r²SCAN predicts that Rb8AuIn11 (P63/m) has a volume of the unit cell (40 atoms) of 1619 Å³.

r²SCAN gives Na2Ni3S4 (P1) a volume of the unit cell (Z = 1) of 160.3 Å³ and a volume per atom of 17.81 Å³.

LDA predicts that KPt2Se3 (R-3m) has a volume of the unit cell (hexagonal axes) of 867.4 Å³ and a number of formula units Z of 6.

vdW-DF-cx predicts that CuHg(SeO3)2 (P21/c) has a volume of the unit cell (40 atoms) of 582.4 Å³ and a volume per atom of 14.56 Å³.

MACE-MPA-0 (machine-learned potential) gives SrSeO3 (P21/m) a volume of the unit cell (Z = 2) of 161.6 Å³.

GFN1-xTB (tight binding) predicts that Ge3Si7 (R3m) has a volume of the unit cell (hexagonal axes) of 679.4 Å³, a number of formula units Z of 3 and a volume per atom of 22.65 Å³.

GGA-PBEsol gives K3Ta2NbO9 (P4/mmm) a volume of the unit cell (15 atoms) of 189.9 Å³ and a volume per atom of 12.66 Å³.

r²SCAN+rVV10 predicts that SeO2 (P63/m) has a volume of the unit cell of 582.5 Å³ and a number of formula units Z of 12.

r²SCAN+D3(BJ) predicts that Pt3PdSe8 (R-3m) has a volume of the unit cell (hexagonal axes) of 805.4 Å³ and a number of formula units Z of 3.

rev-vdW-DF2 gives TaGaOCl4 (P1) a volume of the unit cell (7 atoms) of 160.4 Å³.

HSEsol gives In16Ga15Si2P31 (Pm) a volume of the unit cell (64 atoms) of 1433 Å³.

GGA-PBEsol gives VCuBr2F (P2/m) a volume of the unit cell of 98.06 Å³, a number of atoms in the cell of 5 and a volume per atom of 19.61 Å³.

PBEsol+D3(BJ) gives Bi2S3 (R-3m) a volume of the unit cell (hexagonal axes) of 364.6 Å³ and a number of formula units Z of 3.

HSE predicts that Sr2SnO4 (Cmce) has a volume of the unit cell of 414.7 Å³ and a number of atoms in the cell of 28.

r²SCAN gives CaAg4Ga2 (I4/mmm) a volume of the unit cell of 262.2 Å³ and a number of formula units Z of 2.

GGA-PBE gives W2MoGe3Si3 (Cm) a volume of the unit cell (Z = 2) of 262.6 Å³.